Calculated properties

Crystal, Space group, Method, Reflectivity for light of wavelength 450 nm [%], Reflectivity for light of wavelength 550 nm [%], Reflectivity for light of wavelength 633 nm [%], Reflectivity for light of wavelength 650 nm [%]
Au2 In2 Mg5 Pd1, "P4/mbm, no. 127", r²SCAN, 81, 83, 83, 83
Be1 Ta1, "Cmcm, no. 63", r²SCAN, 37, 37, 45, 47
In1 Te2, "Cmcm, no. 63", r²SCAN+rVV10, 53, 52, 50, 49
Co3 Ni1 Ti4, "R-3m, no. 166", r²SCAN, 52, 45, 45, 46
U, Cmcm, r²SCAN, 67, 68, 68, 69
Au1 C1 Ir1 La2, "P4/mmm, no. 123", r²SCAN, 46, 47, 51, 52
B2 LuIr, "Pm-3m, no. 221", r²SCAN, 24, 63, 71, 72
Cu1 S4 Y6, "Cmcm, no. 63", r²SCAN, 29, 46, 58, 60
Ca3InN, Pm-3m, r²SCAN, 16, 26, 32, 31
Ge1 La6 Zn23, "Fm-3m, no. 225", r²SCAN, 63, 65, 63, 63
Fe2 Hf1 Sb1, "Fm-3m, no. 225", r²SCAN, 44, 42, 42, 42
Hf1 Ti1 Zr1, "P6₃/mmc, no. 194", r²SCAN, 56, 59, 57, 57
Ba2Pd3InSn4, P-4m2, r²SCAN, 42, 50, 57, 56
Ca2 P1 Pd3, "R-3m, no. 166", r²SCAN, 52, 53, 53, 56
La1 Rh1 Si2 Tc1, "I-4m2, no. 119", r²SCAN, 44, 51, 51, 50
Co2 Sn3, "P6₃/mmc, no. 194", r²SCAN, 55, 53, 56, 57
Ga2 In5 Y4, "P2/m, no. 10", r²SCAN, 55, 52, 54, 54
Al3 Ca3 Ga1, "C2/m, no. 12", r²SCAN, 57, 56, 52, 53
C15 LaRh₂, -, r²SCAN, 53, 59, 67, 69
Ag1 Pd4 Te1, "P2₁/m, no. 11", r²SCAN, 53, 54, 58, 59
Ba3Mg2Sn9, Immm, r²SCAN, 58, 59, 60, 60
Co3 Mn1 N1, "Pm-3m, no. 221", r²SCAN, 53, 48, 46, 47
Ag1 Ge1 Sr1, "Imm2, no. 44", r²SCAN, 56, 51, 47, 46
Au5 Cu2 La5, "C2/m, no. 12", r²SCAN, 43, 59, 65, 66
Ag1 Pd1, "Pmmn, no. 59", r²SCAN, 54, 57, 59, 60
Cu1 Ga1 La1 Rh1 Sn1, "P4/nmm, no. 129", r²SCAN, 45, 54, 56, 55
Ga2 Y1 Zn1, "Cmcm, no. 63", r²SCAN, 57, 58, 57, 57
Ge1 La4 Te3, "Cmmm, no. 65", r²SCAN+rVV10, 26, 27, 28, 28
In2 Zr1, "I4₁/amd, no. 141", r²SCAN, 55, 55, 55, 55
C1 Mg2 Ni6, "Fm-3m, no. 225", r²SCAN, 45, 50, 57, 60
Pd1 Pt1 Ti2, "Cmmm, no. 65", r²SCAN, 48, 53, 58, 59
Ca2 N1 Pd1 Rh1, "P4/mmm, no. 123", r²SCAN, 51, 61, 64, 64